DFT results

When orthorhombic O4 Sr1 Tl1 V1 (P2_12_12_1, #19) is calculated with r²SCAN (remark: signs depend on the cell's orientation), the piezoelectric strain coefficient (d14) is 2.3 pC/N, the piezoelectric strain coefficient (d25) is 0.7 pC/N and the piezoelectric strain coefficient (d36) is 6.2 pC/N.

When triclinic ordered CuGa0.75Al0.25Se2 (P1, #1) is calculated with r²SCAN (remark: signs depend on the cell's orientation), the piezoelectric strain coefficient (d31) is 0.1 pC/N, the piezoelectric strain coefficient (d32) is 0.1 pC/N, the piezoelectric strain coefficient (d33) is -0.2 pC/N, the piezoelectric strain coefficient (d34) is 0.1 pC/N, the piezoelectric strain coefficient (d35) is -0.2 pC/N and the piezoelectric strain coefficient (d36) is -0.1 pC/N.

We ran r²SCAN on triclinic B2 Ba1 Ge1 Se6 (P1, #1) (remark: signs depend on the cell's orientation) and found that its piezoelectric strain coefficient (d21) is 0.6 pC/N, its piezoelectric strain coefficient (d22) is -0.1 pC/N, its piezoelectric strain coefficient (d23) is -0.5 pC/N, its piezoelectric strain coefficient (d24) is 15.7 pC/N, its piezoelectric strain coefficient (d25) is -0.1 pC/N and its piezoelectric strain coefficient (d26) is -25.1 pC/N.

We ran r²SCAN on tetragonal ordered Ba0.5Sr0.5CuSeF (P4mm, #99) (remark: signs depend on the cell's orientation) and found that its piezoelectric strain coefficient (d15) is -4.5 pC/N, its piezoelectric strain coefficient (d31) is -1.6 pC/N and its piezoelectric strain coefficient (d33) is 1.7 pC/N.

We ran r²SCAN on rhombohedral Ca1 F1 N1 Sr1 (R3m, #160) (remark: signs depend on the cell's orientation) and found that its piezoelectric strain coefficient (d15) is -20.3 pC/N, its piezoelectric strain coefficient (d22) is 5.2 pC/N, its piezoelectric strain coefficient (d31) is -2.6 pC/N and its piezoelectric strain coefficient (d33) is 1.2 pC/N.

When monoclinic Al1 B12 C2 (Cm, #8) is calculated with r2SCAN and HSE06 (remark: signs depend on the cell's orientation), the piezoelectric strain coefficient (d31) is 0.5 pC/N, the piezoelectric strain coefficient (d32) is -0.3 pC/N, the piezoelectric strain coefficient (d33) is -0.7 pC/N and the piezoelectric strain coefficient (d35) is 2.9 pC/N.

When Cu2InGaS4 (I-4) is calculated with r²SCAN (remark: signs depend on the cell's orientation), the piezoelectric strain coefficient (d14) is -4.0 pC/N, the piezoelectric strain coefficient (d15) is -0.1 pC/N, the piezoelectric strain coefficient (d31) is -0.6 pC/N and the piezoelectric strain coefficient (d36) is -4.9 pC/N.

We ran r2SCAN+rVV10 and r2SCAN on triclinic Nb1 O5 Se1 (P1, #1) (remark: signs depend on the cell's orientation) and found that its piezoelectric strain coefficient (d21) is 1.8 pC/N, its piezoelectric strain coefficient (d22) is 9.3 pC/N, its piezoelectric strain coefficient (d23) is 1.6 pC/N, its piezoelectric strain coefficient (d24) is -5.1 pC/N, its piezoelectric strain coefficient (d25) is 4.5 pC/N and its piezoelectric strain coefficient (d26) is 11.1 pC/N.

We ran r²SCAN on CuCdGaS3 (Cm) (remark: signs depend on the cell's orientation) and found that its piezoelectric strain coefficient (d31) is -0.3 pC/N, its piezoelectric strain coefficient (d32) is 0.3 pC/N, its piezoelectric strain coefficient (d33) is 0.1 pC/N and its piezoelectric strain coefficient (d35) is -3.9 pC/N.

When defect chalcopyrite ZnGa2Se4 is calculated with r²SCAN (remark: signs depend on the cell's orientation), the piezoelectric strain coefficient (d14) is 1.3 pC/N, the piezoelectric strain coefficient (d15) is 0.6 pC/N, the piezoelectric strain coefficient (d31) is 0.2 pC/N and the piezoelectric strain coefficient (d36) is 2.1 pC/N.

We ran r2SCAN+U and PBEsol+U on SnV4S8 (F-43m) (remark: signs depend on the cell's orientation) and found that its piezoelectric strain coefficient (d34) is -1.0 pC/N and its piezoelectric strain coefficient (d36) is 1.9 pC/N.

When CdZnTe2 (P3m1) is calculated with r2SCAN+rVV10 and r2SCAN (remark: signs depend on the cell's orientation), the piezoelectric strain coefficient (d15) is -3.2 pC/N, the piezoelectric strain coefficient (d22) is 4.5 pC/N, the piezoelectric strain coefficient (d31) is -0.7 pC/N and the piezoelectric strain coefficient (d33) is 0.5 pC/N.